compound, symmetry, theory, result
Gd7O12, R-3, r2SCAN, magnetisation 1.92 T; spin polarisation at Fermi level 100 %
Rh₅Pt₆Zn, "Immm, #71", r2SCAN, magnetisation 0.23 T; spin polarisation at Fermi level 3 %
Ac₃Ni₂ScO₉, "P-3m1, #164", r2SCAN+U, magnetisation 0.13 T; spin polarisation at Fermi level 100 %
Sc₉Sn₃C₂, "P-3m1, #164", r2SCAN, magnetisation 0.14 T; spin polarisation at Fermi level 36 %
BiCo₂O₆, "P-31m, #162", r2SCAN+U, magnetisation 0.13 T; spin polarisation at Fermi level -100 %
U₂W₃Si₄, "P2₁/c, #14", r2SCAN, magnetisation 0.34 T; spin polarisation at Fermi level 28 %
Tutton salt Cs₂Cr(SO₄)₂·6H₂O, -, r2SCAN+U, magnetisation 0.13 T
Li₂AgNpS₄, "P2/m, #10", r2SCAN, magnetisation 0.15 T; spin polarisation at Fermi level 58 %